| Compound | Space group | Theory | r2SCAN gap without SOC [eV] | measured |
|---|---|---|---|---|
| Li₂PdTeO₆ | R3 | r2SCAN | 2.34 | - |
| Li4Zn(PO4)2 | P21/c | r2SCAN | 5.53 | - |
| Y₂TiS₅ | Pnma | r2SCAN | 1.16 | - |
| Ge2SiSe4 | P21/c | r2SCAN | 1.72 | - |
| Zr₂CoIrBi₂ | Pm | r2SCAN | 1.01 | - |
| C₂₆H₂₄N₆O₈ | P-1 | r2SCAN | 2.26 | - |
| NaNbO₃ | Pm-3m | r2SCAN | 2.08 | band gap 3.29 eV (cubic perovskite) |
| CaZnAsF | P4/nmm | r2SCAN | 1.49 | - |
| MgSe₂O₅ | Pbcn | r2SCAN | 3.51 | - |
| NaCaPO₄ | Cmcm | r2SCAN | 5.57 | - |
| Cs₂TlBiO₄ | I-4 | r2SCAN | 1.09 | - |